Formula  Space group  Theory  Result
Sr$_2$CeBiO$_6$  P2$_1$/c, monoclinic  r2SCAN  energy above the hull (EAH) 50 meV atom⁻¹; cohesive energy (E$_{coh}$) 5.37 eV/atom; total density of states (TDOS) at E$_F$ 0.41 per eV per atom; Sommerfeld parameter γ from the bare DOS at E$_F$ 9.7 mJ/(mol K²); crystal density 6.54 g/cm^3; DFT+SOC formation energy -2.630 eV/atom
Ti$_2$Fe$_2$Ir$_2$ZnSi  P$\bar{4}$m2, tetragonal  r2SCAN, harmonic, at constant volume  molar heat capacity at constant volume at 298 K (harmonic, r²SCAN) 179.2 J/(mol K)